Calculated properties

Q: What does r²SCAN give for HfCaF6 (space group Fm-3m)?
A: The lowest ω_opt(Γ) (< 0 if imaginary) is 17.83 cm-1, the orientationally averaged electronic relative permittivity ε_r,∞ is 1.875, the long-wavelength index of refraction (isotropic average) is 1.369 and the linear birefringence (e-ray index minus o-ray index) is 0.000.

Q: What does r2SCAN + SOC give for Cu5Mn (space group C2/m)?
A: The magnetic polarization J (spin only) is 0.66 T.

Task: estimate the PBEsol+DMFT result for PbCuF6 (space group P-31c).
Answer: largest screened d-shell local moment in the paramagnetic phase 0.946 Bohr magnetons and maximum equal-time d-shell moment 0.983 Bohr magnetons

Q: What does r²SCAN give for Sr5MgZn4 (space group P4/mmm)?
A: The 4d-projected local density of states at the Fermi level per eV per strontium atom is 0.82 and the 3d-projected local density of states at the Fermi level per eV per zinc atom is 0.005.

Q: What does GGA-PBEsol give for Ba2BiNbO6 (space group P-1)?
A: The atomic volume is 15.5 Å³/atom.

Task: estimate the r2SCAN+rVV10 result for MgSe2O6F2 (space group P-3).
Answer: Se–O nearest-neighbor distance 1.61 Å, Se–F nearest-neighbor distance 1.71 Å and Mg–O nearest-neighbor distance 2.06 Å

Task: estimate the HSE06 result for Na3TaSe3S (space group Cm).
Answer: lowest ω_opt(Γ) (< 0 if imaginary) 40.32 cm-1

Q: What does r²SCAN give for SnMn2F6 (space group P-31m)?
A: The calculated maximum gap around the Fermi energy is 2.625 eV and the calculated HOMO-LUMO energy gap ΔE_HL is 2.625 eV.

Q: What does HSE06 give for Bi3IrO6 (space group Ia-3)?
A: The E_f is -0.83 eV per atom.

Task: estimate the r²SCAN result for a-CoTaB (atomic ratio Co:Ta:B = 77:12:11) (remark: a learned potential made the glass; this method failed its lab check).
Answer: phonon thermal conductivity at 300 K 0.77 W/m·K

Task: estimate the r²SCAN result for La3Ge2Si4 (space group C2/m).
Answer: real relative permittivity (n² − k²) at 633 nm -9.4 and ε_2 at 633 nm 17

Task: estimate the r2SCAN+rVV10 result for sodium tantalum chloride (space group P21/c).
Answer: G 7.5 GPa, Young's modulus 19.0 GPa, Poisson's ratio (μ) 0.28, mass density 3.44 g/cm³, modulus of hydrostatic compression 14.2 GPa and Ranganathan–Ostoja-Starzewski anisotropy index 0.40

Q: What does r²SCAN give for BaLaScO4 (space group I4mm)?
A: The calculated E_g^dir is 3.54 eV.

Q: What does HSE06 + SOC give for PtSnSe4 (space group P2/m)?
A: The σ/τ in the direction of maximum conductivity at zero doping and T = 600 K is 0.0052 ×10¹⁸ per Ω m s, the σ/τ in the direction of maximum conductivity at zero doping and T = 900 K is 0.14 ×10¹⁸ per Ω m s, the second-largest eigenvalue of the σ/τ tensor at zero doping and 600 K is 0.0018 ×10¹⁸ per Ω m s, the second-largest eigenvalue of the σ/τ tensor at zero doping and 900 K is 0.052 ×10¹⁸ per Ω m s, the intrinsic conductivity per relaxation time σ/τ at 600 K along the least conductive axis is 0.0012 ×10¹⁸ per Ω m s and the intrinsic conductivity per relaxation time σ/τ at 900 K along the least conductive axis is 0.041 ×10¹⁸ per Ω m s.

Q: What does PBEsol+D3 give for Sn3Pb2Si3 (space group P3m1) (at 1 GPa)?
A: The atomic volume is 29.7 Å³/atom.

Q: What does HSE06 give for SrPuGeO5 (space group C2/c)?
A: The calculated electronic band gap is 3.08 eV.